First-principles data

monoclinic BiBrCl4 (space group C2/c, #15) by hybrid DFT (HSE06) => calculated minimum vertical gap between the valence and conduction bands 3.54 eV, calculated band gap in the presence of spin-orbit coupling 2.87 eV, calculated minimum vertical band gap in the presence of SOC 2.87 eV
Mg2Pd2Au (space group C2/m) by DFT (r2SCAN) => avg. Bader charge (Mg) 1.59 e, avg. Bader charge (Pd) -1.02 e, avg. Bader charge (Au) -1.15 e